SrCaOTe in P4/nmm by HSE -> calculated smallest valence-to-conduction band separation at the same k-point 2.66 eV, calculated Eg (with SOC) 2.44 eV, calculated direct gap Eg,dir with spin-orbit coupling included 2.44 eV